- Ba2AuCuAs2 (P-6m2): HISS density of states within about 0.4 eV of the Fermi level 0.045 states/eV per atom
- tetragonal SrHfNiAs₂ (#119): HISS computed smallest direct gap 0.920 eV
- Ag2AuSn (Cmcm): DFT-HSE06 density of states within about 0.4 eV of the Fermi level 0.227 states/eV per atom
- chalcopyrite silver aluminium sulfide (#122), at a pressure of 2 GPa: OFR2 computed smallest direct gap 2.157 eV [measured: AgAlS2 (chalcopyrite, I-42d) at ambient pressure: band gap 3.13 eV]
- trigonal Li₂LaCoH₈ (#164): DFT-r2SCAN energy of formation -0.49 eV per atom
- trigonal Sc₃₉N₃₄ (#164): DFT-r2SCAN volume 12.3 Å³ per atom
- monoclinic CdGa₂Br₂Cl₂ (#12): r²SCAN+rVV10 hole mass (at 10° from the normal to the bc plane) 1.1 m_e, hole mass (along b) 2.0 m_e, hole mass (at 10° from c) 3.1 m_e
- zircon-type ZrSiO₄, interstitial H (Hᵢ) diffusion, charge state -1: DFT-HSE06 (remark: this method missed its lab check) migration barrier (in all three dimensions) 0.41 eV
- tetragonal Ag₃BiSe₄ (#121): DFT-PBEsol energy of formation -0.04 eV per atom
- rhombohedral BaCaPdAu (#160): DFT-r2SCAN states at the Fermi level per eV per atom of its element (Ba 5d) 0.65, states at the Fermi level per eV per atom of its element (Ca 3d) 0.32, states at the Fermi level per eV per atom of its element (Pd 4d) 0.069, states at the Fermi level per eV per atom of its element (Au 5d) 0.027
- Zr3Te2S4 (P3m1): r²SCAN+rVV10 shear modulus 21 GPa, Young's modulus 52 GPa
- tetragonal Ca₃BN₃ (#123): DFT-r2SCAN specific heat at 300 K 0.781 J/(g K)
- IrSi3As2 (P1), at 300 K: DFT-r2SCAN lattice thermal conductivity 18 W/(m K), isotopically pure lattice thermal conductivity 18 W/(m K), lattice thermal conductivity in 100 nm grains 7.3 W/(m K), lattice thermal diffusivity 8.9 mm²/s, isochoric heat capacity 1.98 MJ/(m³ K), heat capacity weighted anharmonic linewidth percent of frequency 0.42
- tetragonal Ti₃Au₂Ga (#123): PET-OMAD-S (machine-learned potential) lowest optical phonon at the zone centre (negative if imaginary) 64.10 cm⁻¹
- orthorhombic Hf₃AlN (#63): DFT-r2SCAN mean Bader charge (Hf) 1.14 e, mean Bader charge (Al) -1.42 e, mean Bader charge (N) -2.00 e
- Li4Ga3Si3O12Cl (P-43n): DFT-r2SCAN energy above hull 5 meV/atom, cohesive energy 5.34 eV/atom, density 2.97 g/cm³